Computed values

cubic Ga1 Mg1 Rh1 Ti1 in F4̄3m by PBEsol -> hole eff. mass (directional harmonic avg.) 0.920 m₀, Hill shear modulus 52.13 GPa, polycrystalline Young's modulus (Hill) 139.4 GPa, C11 167.4 GPa, C12 130.1 GPa
C16H12N8Se2 in P-1, at 4.5 GPa by LDA -> hole eff. mass (directional harmonic avg.) 2.293 m₀
CdZn3S3Te in P3m1 by BEEF-vdW (remark: doubtful: the gap is so narrow that the bands may be inverted) -> hole eff. mass (directional harmonic avg.) 0.231 m₀
monoclinic S1 Se1 Sr6 Te4 in C2/m by r²SCAN -> hole eff. mass (directional harmonic avg.) 0.439 m₀, highest Gamma-point phonon wavenumber of the calculated cell 193.8 cm^-1, ΔE_mix vs. P3̄m1 Sr₃SeTe₂ and P3̄m1 Sr₃STe₂ 1.119 meV atom⁻¹
triclinic C₄H₅N₃O₂ in P1, uniaxial strain ∥ [010]: +2%, transverse dimensions constant by r²SCAN -> hole eff. mass (directional harmonic avg.) 1.722 m₀
BeCd4Se3Te2 in Imm2, on the lattice of BeZn4Se3Te2 by PBEsol -> hole eff. mass (directional harmonic avg.) 0.207 m₀
Na5LiCl3Br3 in P1 by BEEF-vdW (remark: doubtful) -> hole eff. mass (directional harmonic avg.) 2.544 m₀
cubic xenon in Im3̄m, applied [001]–[110] shear of +2.4% by HSE06+D3 (remark: doubtful) -> hole eff. mass (directional harmonic avg.) 2.059 m₀
RbAlSe2O8 in P-3m1, at 8 GPa by PBEsol+D3 (remark: doubtful) -> hole eff. mass (directional harmonic avg.) 2.399 m₀
rhombohedral Sb6 Sn1 Te10 in R3̄m by r²SCAN+D3(BJ) -> hole eff. mass (directional harmonic avg.) 0.082 m₀
trigonal F6 Se2 Si1 Zn3 in P3̄m1 by r²SCAN+D3(BJ) -> hole eff. mass (directional harmonic avg.) 1.637 m₀
trigonal Mg1 S4 Se2 Zn5 in P3m1, pressure: 2 GPa by AK13 -> hole eff. mass (directional harmonic avg.) 0.599 m₀